First-principles data

Formula & Space group & Functional & Remark & Result \\
\hline
yttrium tantalum selenide Y3TaSe7 & Cmcm, no. 63 & GGA-PBEsol & - & unit cell volume (Z = 4) 1131 Å³; volume per atom 25.70 Å³ \\
thallium calcium manganese fluoride Tl4CaMn3F12 & Im-3m, no. 229 & r2SCAN+U & - & unit cell volume 632.8 Å³; number of atoms in the cell 40; volume per atom 15.82 Å³ \\
Ge3Si3N8 & Pm, no. 6 & WC & - & unit cell volume 162.0 Å³; number of formula units Z 1 \\
2H-MoSSe & P6_3mc, no. 186 & LDA & - & unit cell volume 105.3 Å³; number of atoms in the cell 6 \\
iron palladium & P6_3/mmc, no. 194 & GGA-PBEsol & - & unit cell volume 52.98 Å³; number of formula units Z 2 \\
InBN2 & P3m1 & GGA-PBE & - & unit cell volume 42.95 Å³; number of formula units Z 1 \\
barium indium bromide BaIn2Br4 & Pmmn, no. 59 & r2SCAN+rVV10 & - & unit cell volume 462.0 Å³; number of atoms in the cell 14; volume per atom 33.00 Å³ \\
zirconium titanium sulfide Zr3TiS8 & R-3m, no. 166 & r2SCAN+D3(BJ) & - & unit cell volume (hexagonal axes) 805.0 Å³; number of formula units Z 3 \\
Mn2GaAl intermetallic & P4/mmm, no. 123 & MACE-MPA-0 (machine-learned potential) & - & unit cell volume (4 atoms) 54.28 Å³ \\
Sn4SSe2Te & Cmmm, no. 65 & LDA & - & unit cell volume 417.9 Å³; number of atoms in the cell 16 \\
sodium thallium selenide Na5TlSe4 & C2, no. 5 & r²SCAN & - & unit cell volume 560.6 Å³; number of formula units Z 2 \\
trimanganese silicide & P6_3/mmc, no. 194 & SevenNet-0 (machine-learned potential) & not the ground state & unit cell volume (8 atoms) 89.58 Å³ \\
BaCrAsO6 & P312, no. 149 & r2SCAN+U & - & unit cell volume (9 atoms) 122.2 Å³ \\
In6GaNAs6 & R3m, no. 160 & PET-OMAD-S (machine-learned potential) & - & unit cell volume (hexagonal axes, Z = 3) 1085 Å³; volume per atom 25.84 Å³ \\
NbP & P-6m2 & GGA-PBE & - & unit cell volume 32.24 Å³; number of formula units Z 1 \\
Cu4OF6 & P1, no. 1 & r²SCAN & - & unit cell volume 247.7 Å³; number of formula units Z 2; volume per atom 11.26 Å³ \\
Ba4SbP & C2/c & r2SCAN+rVV10 & - & unit cell volume 994.8 Å³; number of formula units Z 4 \\
silver iridium sulfide AgIrS2 & R-3m, no. 166 & HSE & - & unit cell volume (hexagonal axes) 236.1 Å³; number of atoms in the cell 12 \\
Ti4CN & I-4m2, no. 119 & PET-OMAD-S (machine-learned potential) & - & unit cell volume 152.9 Å³; number of atoms in the cell 12; volume per atom 12.74 Å³ \\
lanthanum copper oxide La2Cu2O5 & P2/c, no. 13 & r²SCAN & - & unit cell volume 235.1 Å³; number of atoms in the cell 18; volume per atom 13.06 Å³ \\
TaWGa6 intermetallic & C2/m, no. 12 & SevenNet-l3i5 (machine-learned potential) & - & unit cell volume (16 atoms) 248.2 Å³ \\
CsNbF6 & R-3m & r²SCAN & - & unit cell volume (hexagonal axes, 24 atoms) 459.2 Å³ \\
VW3 intermetallic & I4/mmm, no. 139 & HSE & - & unit cell volume 120.9 Å³; number of atoms in the cell 8 \\
rubidium neodymium telluride RbNdTe2 & R-3m, no. 166 & MACE-MPA-0 (machine-learned potential) & - & unit cell volume (hexagonal axes) 486.0 Å³; number of formula units Z 3; volume per atom 40.50 Å³ \\
Pt3Au intermetallic & Pm-3m, no. 221 & r²SCAN & - & unit cell volume (Z = 1) 63.33 Å³ \\
barium zirconium titanium oxide BaZrTiO5 & C2/c, no. 15 & r²SCAN & - & unit cell volume 498.7 Å³; number of atoms in the cell 32 \\
CaInSn intermetallic & P6_3/mmc, no. 194 & r2SCAN+SOC & - & unit cell volume (Z = 2) 161.5 Å³ \\
ZnAl4Sb4S & R3m & LDA & - & unit cell volume (hexagonal axes) 796.5 Å³; number of atoms in the cell 30 \\
ZnTa4Te4Se4 & F-43m & r2SCAN+rVV10 & - & unit cell volume 1285 Å³; number of formula units Z 4; volume per atom 24.72 Å³ \\
LiAuGeO4 & Imma & r²SCAN & - & unit cell volume 327.9 Å³; number of atoms in the cell 28 \\
RbLi4La intermetallic & P6/mmm, no. 191 & MACE-MPA-0 (machine-learned potential) & doubtful: it relaxed to a cell whose proportions differ from the given one's by over 8% & unit cell volume 221.3 Å³; number of formula units Z 1 \\
indium aluminum phosphide InAl2P3 & Pmm2, no. 25 & MACE-MPA-0 (machine-learned potential) & - & unit cell volume (12 atoms) 270.5 Å³ \\